Calculated properties

monoclinic Na$_{5}$RhO$_{4}$ in C2/m, monoclinic; r2SCAN meta-GGA; MFA critical temperature T$_{c}$ 16 K; Curie-Weiss temperature θ$_{CW}$ -18 K
monoclinic MnGa$_{4}$O$_{8}$ in C2/m, monoclinic; r2SCAN+U; MFA critical temperature T$_{c}$ 94 K; Curie-Weiss temperature θ$_{CW}$ 94 K; magnon bandwidth 32 meV; D$_{sw}$ 12 meV Å²
BaNiTiS3 in Cmcm; r2SCAN meta-GGA; MFA critical temperature T$_{c}$ 58 K; Curie-Weiss temperature θ$_{CW}$ 8.5 K; magnon bandwidth 218 meV
tetragonal Y$_{4}$ZrCu$_{5}$ in P4/mmm, tetragonal; r2SCAN meta-GGA; MFA critical temperature T$_{c}$ 97 K; Curie-Weiss temperature θ$_{CW}$ 97 K; magnon bandwidth 137 meV
orthorhombic Nb$_{6}$Cr$_{5}$Mn in Immm, orthorhombic; r2SCAN meta-GGA; MFA critical temperature T$_{c}$ 570 K; Curie-Weiss temperature θ$_{CW}$ 562 K
rhombohedral RhPd$_{2}$Ag in R$\bar{3}$m, rhombohedral; r2SCAN meta-GGA; MFA critical temperature T$_{c}$ 758 K; Curie-Weiss temperature θ$_{CW}$ 710 K; magnon bandwidth 862 meV
francisite-type BiCu$_{3}$O$_{2}$(SeO$_{3}$)$_{2}$Br; r2SCAN+U+rVV10; MFA critical temperature T$_{c}$ 55 K; Curie-Weiss temperature θ$_{CW}$ 55 K
monoclinic CrSbS$_{4}$ in C2/m, monoclinic; r2SCAN meta-GGA; MFA critical temperature T$_{c}$ 241 K; Curie-Weiss temperature θ$_{CW}$ -105 K; maximum spin wave speed c$_{max}$ 29 km/s; lowest magnon velocity 2.5 km/s